Computed values

## monoclinic Ba2EuNbO6 (space group C2/c, no. 15)
r²SCAN and HSE06 results
electronic permittivity: 4.31
ionic permittivity: 38.6
refractive index: 2.08
birefringence: 0.013
reflectance below the gap: 0.122
electronic polarisability: 19.4 Å³ per formula unit

## hexagonal MnAuZn (space group P-62m, no. 189)
r²SCAN+SOC results
magnetic anisotropy constant: -5.63 MJ/m³
magnetic anisotropy energy: -1.7 meV per magnetic atom
spin magnetisation: 0.99 T

## orthorhombic RbSr2BiO5 (100) (space group Immm, no. 71), film thickness 4.2 Å
HISS+SOC results
surface electron affinity: 1.99 eV

## monoclinic InMo2O7F (space group P2/c, no. 13)
DFT-r2SCAN results
mean electron mass: 0.95 m_e